crystal; space group; method; result
Co3Fe4(PO4)6; P-1, No. 2; r²SCAN+U; "average QTAIM charge of Co 1.49 e; average QTAIM charge of Fe 2.04 e; average QTAIM charge of P 3.89 e; average QTAIM charge of O -1.50 e"
Zr3Ir2Zn; P4/mmm, No. 123; r2SCAN; "average QTAIM charge of Zr 1.54 e; average QTAIM charge of Ir -1.83 e; average QTAIM charge of Zn -0.96 e"
TiMn6Ge6; P6/mmm, No. 191; r2SCAN; "average QTAIM charge of Ti 1.36 e; average QTAIM charge of Mn 0.27 e; average QTAIM charge of Ge -0.50 e"
Ni4AuAl5; P4/mmm, No. 123; r2SCAN; "average QTAIM charge of Ni -1.92 e; average QTAIM charge of Au -1.46 e; average QTAIM charge of Al 1.83 e"
Sr2Zn; I4/mmm, No. 139; r2SCAN; "average QTAIM charge of Sr 0.97 e; average QTAIM charge of Zn -1.94 e"
Ba4BiInO8; Cmmm, No. 65; r2SCAN; "average QTAIM charge of Ba 1.56 e; average QTAIM charge of Bi 2.54 e; average QTAIM charge of In 1.93 e; average QTAIM charge of O -1.34 e"
C9H7AgBF4N7; P2_1/m, No. 11; r²SCAN+rVV10; "average QTAIM charge of Ag 0.65 e; average QTAIM charge of B 2.52 e; average QTAIM charge of C 0.71 e; average QTAIM charge of N -1.03 e; average QTAIM charge of H 0.16 e; average QTAIM charge of F -0.86 e"
Sc4Rh2PtSn; R-3m, No. 166; r2SCAN; "average QTAIM charge of Sc 1.57 e; average QTAIM charge of Rh -1.57 e; average QTAIM charge of Pt -2.01 e; average QTAIM charge of Sn -1.14 e"
adamite (Zn2(AsO4)(OH)); -; r2SCAN; "average QTAIM charge of Zn 1.42 e; average QTAIM charge of H 0.59 e; average QTAIM charge of As 2.83 e; average QTAIM charge of O -1.25 e"
Na2TeCl5; Cmcm, No. 63; r²SCAN+rVV10; "average QTAIM charge of Na 0.89 e; average QTAIM charge of Te 1.40 e; average QTAIM charge of Cl -0.64 e"
Ge3TeSe2; P2_1/m, No. 11; r²SCAN+rVV10; "average QTAIM charge of Ge 0.60 e; average QTAIM charge of Te -0.39 e; average QTAIM charge of Se -0.70 e"
Ca3PuN4; C2/m, No. 12; r2SCAN; "average QTAIM charge of Ca 1.45 e; average QTAIM charge of Pu 2.07 e; average QTAIM charge of N -1.61 e"
Sc2MgAg3; P4/mmm, No. 123; r2SCAN; "average QTAIM charge of Sc 1.55 e; average QTAIM charge of Mg 1.53 e; average QTAIM charge of Ag -1.54 e"
Cr4Pt15Cu; P4/mmm; r2SCAN; "average QTAIM charge of Cr 1.20 e; average QTAIM charge of Pt -0.35 e; average QTAIM charge of Cu 0.48 e"
LiBiI4; P2/m, No. 10; r²SCAN+rVV10; "average QTAIM charge of Li 0.91 e; average QTAIM charge of Bi 1.19 e; average QTAIM charge of I -0.52 e"
Nb3FeN; Cmcm, No. 63; r2SCAN; "average QTAIM charge of Nb 0.99 e; average QTAIM charge of Fe -1.19 e; average QTAIM charge of N -1.77 e"
Ag3ClF3; P-1; r2SCAN; "average QTAIM charge of Ag 0.88 e; average QTAIM charge of Cl -0.51 e; average QTAIM charge of F -0.71 e"
BaLu2O4; Pnma, No. 62; r2SCAN; "average QTAIM charge of Ba 1.51 e; average QTAIM charge of Lu 2.16 e; average QTAIM charge of O -1.46 e"
Au2AgAl; P4/mmm, No. 123; r2SCAN; "average QTAIM charge of Au -1.10 e; average QTAIM charge of Ag 0.18 e; average QTAIM charge of Al 2.02 e"
HfZrGe2; Pmc2_1, No. 26; r2SCAN; "average QTAIM charge of Hf 1.38 e; average QTAIM charge of Zr 1.37 e; average QTAIM charge of Ge -1.38 e"
Sc2MnRu3; P63/mmc; r2SCAN; "average QTAIM charge of Sc 1.55 e; average QTAIM charge of Mn 0.21 e; average QTAIM charge of Ru -1.11 e"
Ra3CdSi2O8; P-3m1, No. 164; r2SCAN; "average QTAIM charge of Ra 1.65 e; average QTAIM charge of Cd 1.38 e; average QTAIM charge of Si 3.28 e; average QTAIM charge of O -1.61 e"
Ti3Te3S; P21/m; r2SCAN; "average QTAIM charge of Ti 1.43 e; average QTAIM charge of Te -0.87 e; average QTAIM charge of S -1.68 e"
InSn2Sb; I-42d; r²SCAN+rVV10; "average QTAIM charge of In 0.17 e; average QTAIM charge of Sn 0.09 e; average QTAIM charge of Sb -0.35 e"
NbVAs2; Pnma; r2SCAN; "average QTAIM charge of Nb 1.16 e; average QTAIM charge of V 0.98 e; average QTAIM charge of As -1.07 e"
LaCoCuGe2; I-4m2; r2SCAN; "average QTAIM charge of La 1.51 e; average QTAIM charge of Co -0.07 e; average QTAIM charge of Cu -0.19 e; average QTAIM charge of Ge -0.62 e"
Ta2NbFe8Ga; P3m1, No. 156; r2SCAN; "average QTAIM charge of Ta 0.91 e; average QTAIM charge of Nb 0.94 e; average QTAIM charge of Fe -0.34 e; average QTAIM charge of Ga 0.00 e"
Sc3RhZn2; Cmmm; r2SCAN; "average QTAIM charge of Sc 1.49 e; average QTAIM charge of Rh -2.00 e; average QTAIM charge of Zn -1.24 e"
FeAlO3; Pna21; r²SCAN+U; "average QTAIM charge of Fe 1.92 e; average QTAIM charge of Al 2.58 e; average QTAIM charge of O -1.50 e"
La2Al3Sn; Pmm2, No. 25; r2SCAN; "average QTAIM charge of La 1.37 e; average QTAIM charge of Al -0.24 e; average QTAIM charge of Sn -2.02 e"
Hf2SiP3; P-4m2, No. 115; r2SCAN; "average QTAIM charge of Hf 1.77 e; average QTAIM charge of Si 0.02 e; average QTAIM charge of P -1.19 e"
VW6Mo; P4/mmm, No. 123; r2SCAN; "average QTAIM charge of V 0.89 e; average QTAIM charge of W -0.17 e; average QTAIM charge of Mo 0.16 e"